{"compound": "Cu₃O₄Sr", "space_group": "Cmmm", "system": "neutral Sr vacancy (V(Sr)), periodic cell with 32 atoms", "method": "r²SCAN", "remark": "doubtful", "mean outward displacement of first-shell atoms from the defect site [Å]": 0.160, "maximum change in position of a host atom [Å]": 0.164}
{"compound": "Ag3SeF2", "space_group": "Immm", "system": "neutral Se vacancy, 30-atom cell", "method": "GGA-PBEsol", "mean outward displacement of first-shell atoms from the defect site [Å]": -0.548, "maximum change in position of a host atom [Å]": 0.600}
{"compound": "Nb4Mn5Al", "space_group": "P4/mmm", "system": "neutral Nb vacancy (14-fold site), 40-atom cell", "method": "GGA-PBEsol", "mean outward displacement of first-shell atoms from the defect site [Å]": -0.017, "maximum change in position of a host atom [Å]": 0.107}
{"compound": "B₂K₂S₇", "space_group": "P1̄", "system": "neutral S vacancy (V(S)) (site 3 of 4), periodic cell with 44 atoms", "method": "r²SCAN", "mean outward displacement of first-shell atoms from the defect site [Å]": -0.574, "maximum change in position of a host atom [Å]": 1.208}
{"compound": "CuInAl4O8", "space_group": "F-43m", "system": "neutral O vacancy (next to 3 Al and 1 Cu), 28-atom cell", "method": "r²SCAN", "mean outward displacement of first-shell atoms from the defect site [Å]": -0.188, "maximum change in position of a host atom [Å]": 0.759}
{"compound": "AuNi₄Sc", "space_group": "F4̄3m", "system": "neutral Ni-on-Au antisite defect (Ni(Au)), periodic cell with 24 atoms", "method": "r²SCAN", "mean outward displacement of first-shell atoms from the defect site [Å]": -0.035, "maximum change in position of a host atom [Å]": 0.038}
{"compound": "C₃NNb₆", "space_group": "R3", "system": "neutral C-on-N antisite defect (C(N)), periodic cell with 40 atoms", "method": "r²SCAN", "mean outward displacement of first-shell atoms from the defect site [Å]": 0.006, "maximum change in position of a host atom [Å]": 0.024}